Simulation summary

Calculations on YAuAl [P-6m2] with r2SCAN yield a permittivity at 633 nm (ε1) of -3.4 and a permittivity at 633 nm (ε2) of 16.

Calculations on Ba4PuS6 [R-3c] with r²SCAN+rVV10 yield an energy above hull of 0.0 meV/atom, a cohesive energy of 5.13 eV/atom, a density of 5.05 g/cm³ and a formation energy with spin-orbit coupling of -2.324 eV/atom.

Calculations on a vacancy on the O sublattice in CsAgO [I4/mmm] with r²SCAN+rVV10 with HSE06 band edges (remark: further charges may be stable) yield a transition level above valence band (+1/0) of 0.69 eV and a transition level below conduction band (+1/0) of 2.06 eV.

With r²SCAN+rVV10, we obtain for WMo3S8 [P-6m2] a percent change of axes for 1 percent of volume (a) of 0.10 and a percent change of axes for 1 percent of volume (c) of 0.80.

Calculations on Sr2SiTe2S2 [P21/m] (at 300 K) with r²SCAN+rVV10 yield a lattice thermal conductivity (a) of 1.1 W/(m K), a lattice thermal conductivity (b) of 1.1 W/(m K) and a lattice thermal conductivity (c) of 1.1 W/(m K).

With r²SCAN+U, we obtain for MgZn2MnO4 [I-42m] an elastic constant (C11) of 163 GPa, an elastic constant (C12) of 124 GPa, an elastic constant (C13) of 122 GPa, an elastic constant (C33) of 156 GPa, an elastic constant (C44) of 60.7 GPa and an elastic constant (C66) of 64.2 GPa.

With PBEsol, we obtain for In3Al2GaSb6 [P31m] (biaxially strained by +0.75% in the (0001) plane) an energy relative to the unstrained cell of 1.116 meV/atom and a mean in-plane stress, positive in tension of 0.743 GPa.

Calculations on amorphous aluminum hafnium oxide (Al0.93Hf0.07O1.535) with r²SCAN+rVV10 (remark: a learned potential made the glass) yield a density of 3.782 g/cm³, a Young's modulus of 158 GPa, a mean coordination of the cations of 4.69, a mean bond length of 1.839 Å and a formation energy of -3.25 eV/atom.

Calculations on CaCdPb [P-62m] with HSE06 with spin–orbit coupling yield a undoped carriers of each sign (300 K) of 5.6e+20 per cm³, a undoped carriers of each sign (600 K) of 5.7e+20 per cm³ and a undoped carriers of each sign (900 K) of 6e+20 per cm³.

With r2SCAN, we obtain for Sr2Mg3Zn4Al [P-4m2] a wavelength (dip in reflectance) of 500 nm and a reflectance (dip in reflectance) of 50 %.

With r²SCAN with spin–orbit coupling, we obtain for C8H12BrN3O3S [P21] a valence spin splitting of 0.00 meV and a conduction spin splitting of 0.00 meV.

Experimentally, ScAlO3 (Pnma) has a shear modulus of 140 GPa (perovskite, isotropic aggregate value). Calculations on ScAlO3 perovskite [Pnma] with PBE0 yield an isotropic shear modulus of 131 GPa, an isotropic Young's modulus of 331 GPa, an isotropic Poisson's ratio of 0.260, an elastic constant C11 of 467 GPa, an elastic constant C12 of 160 GPa and an elastic constant C13 of 139 GPa.

With r2SCAN, we obtain for Sr6AgIn [I4/mmm] (+1.5% uniaxial deformation along [110]) a density of states within about 0.2 eV of the Fermi level of 0.947 states/eV per atom, an energy relative to the unstrained cell of 0.491 meV/atom and a uniaxial stress, positive in tension of 0.354 GPa.

Calculations on Sc3Ni2Ga [P4/mmm] with r2SCAN yield a bulk modulus of 104 GPa.

With r2SCAN, we obtain for PrPtSb [P63mc] an electrons per atom (filled shells, Sb 5p) of 3.6 and a band centre from the Fermi level (filled shells, Sb 5p) of -3.50 eV.

Calculations on substitutional N on the O site in Ti3GeO8 [C222] (4g site at (0, 0.2, 0)) with r²SCAN with HSE06 band edges (remark: further charges may be stable) yield a transition level above valence band (+3/+2) of 1.06 eV, a transition level below conduction band (+3/+2) of 2.91 eV, a transition level above valence band (+2/-1) of 1.75 eV and a transition level below conduction band (+2/-1) of 2.21 eV.

With r2SCAN, we obtain for Ti8GeSb2 [C2/m] a states at the Fermi level of 0.63 per eV per atom.

With r2SCAN, we obtain for Na2Ba2UO2S4 [P-1] a formation energy of -2.33 eV/atom.

With r2SCAN, we obtain for Ho2SiO4Se [Pbcm] (at 300 K) a median free path (heat carriers) of 16 nm, a median speed (heat carriers) of 2.2 km/s and a median lifetime (heat carriers) of 7.8 ps.

Calculations on CsNaSrCl4 [P21/m] with r²SCAN with spin–orbit coupling yield a valence spin splitting of 0.00 meV, a valence spin splitting coefficient α of 0.00 eV Å, a conduction spin splitting of 0.00 meV and a conduction spin splitting coefficient α of 0.00 eV Å.

With r2SCAN, we obtain for SrRh6Sn3Si [P-6m2] a bulk modulus of 157 GPa.

With r2SCAN, we obtain for GdY3O6 [C2] a net magnetic moment of 0.00 μB/atom.

Calculations on ScBr2I [C2/m] with RS-DDH yield a calculated smallest direct gap of 4.493 eV.

With r2SCAN, we obtain for SrAgIn2Sn [I4mm] a states at Fermi level with spin-orbit coupling of 0.18 per eV per atom.